Task: estimate the MACE-MPA-0 (machine-learned potential) result for rock-salt LaTe [Fm3̄m, no. 225].
Answer: unit-cell volume (Z = 4) 272.8 Å³

Q: What does r²SCAN give for Ti₂ZnN [R3̄m, no. 166]?
A: The cell volume (hexagonal axes) is 155.0 Å³ and the number of atoms in the cell is 12.